Within PET-OMAD-S (machine-learned potential), YTiMoIr2 (I-4m2) is found to have a unit cell volume of 188.6 Å³, a number of formula units Z of 2 and a volume per atom of 18.86 Å³. Zr4Co3Si (Pm) was studied in r2SCAN, where its unit-cell volume (Z = 1) equals 135.0 Å³. Ba5In5Si (P-6m2) was studied in r2SCAN, where its unit cell volume equals 389.2 Å³ and its number of formula units Z equals 1. Sr2ZrPbO6 (Pm) was studied in PBEsol, where its cell volume V equals 188.2 Å³, its number of atoms in the cell equals 10 and its volume per atom equals 18.82 Å³. Within r2SCAN, B8O (Cm) is found to have a unit cell volume of 398.0 Å³ and a number of atoms in the cell of 54. SrHfO3 (R3m) was studied in PET-OMAD-S (machine-learned potential), where its cell volume (hexagonal axes) equals 206.6 Å³, its number of formula units Z equals 3 and its volume per atom equals 13.78 Å³. GeSe2 (R-3m) was studied in r²SCAN+D3(BJ) (remark: doubtful: it relaxed to a cell whose proportions differ from the given one's by over 8%), where its unit cell volume (hexagonal axes, Z = 3) equals 210.1 Å³. Within r²SCAN+rVV10, Pb2LaTaO6 (R-3) is found to have a cell volume V (hexagonal axes, 30 atoms) of 460.0 Å³. MgFe2B2 (I4/mmm) was studied in TM (remark: not the ground state), where its cell volume equals 97.68 Å³ and its number of formula units Z equals 2. Within r2SCAN, Sr3Cu2Ge3 (Cmcm) is found to have a volume of the conventional unit cell (Z = 4) of 787.5 Å³. Within r2SCAN, Tl2CdTiO4 (I-4) is found to have a cell volume (16 atoms) of 295.7 Å³. Zr2AuAg (I4/mmm) was studied in PET-MAD-S 1.6 (machine-learned potential), where its unit cell volume (8 atoms) equals 157.0 Å³.